First-principles data

| Crystal | Symmetry | Functional | Result |
|---|---|---|---|
| tetragonal MnPt₆Zn | P4/mmm | r²SCAN | C11 314 GPa; C12 191 GPa; C13 191 GPa; C33 309 GPa; C44 104 GPa; C66 106 GPa |
| monoclinic InPS₄ | C2/m | r2SCAN+rVV10 | C11 84.9 GPa; C12 30.4 GPa; C13 13.2 GPa; C22 56.2 GPa; C23 13.0 GPa; C33 26.5 GPa |
| Cs3PO3S | P21/m | r²SCAN | C46 -0.3 GPa |
| tetragonal Ga₅RhSr | P4/mmm | r²SCAN | C11 145 GPa; C12 25.4 GPa; C13 39.2 GPa; C33 125 GPa; C44 48.3 GPa; C66 35.6 GPa |
| hexagonal Al₆Au₃Y₂ | P6̄2m | r²SCAN | C11 163 GPa; C12 63.6 GPa; C13 83.1 GPa; C33 121 GPa; C44 38.9 GPa |
| monoclinic CLa₈Ni₂ | C2/m | r²SCAN | C44 12.1 GPa; C55 17.3 GPa; C66 12.4 GPa; C15 -8.0 GPa; C25 -4.9 GPa; C35 -1.0 GPa |
| cascandite (CaHO₉ScSi₃) | - | r²SCAN | C11 195 GPa; C12 42.9 GPa; C13 35.7 GPa; C22 237 GPa; C23 48.5 GPa; C33 138 GPa |
| tetragonal Cu₉GaZn₂ | P4/mmm | r²SCAN | C11 173 GPa; C12 137 GPa; C13 137 GPa; C33 170 GPa; C44 86.3 GPa; C66 81.2 GPa |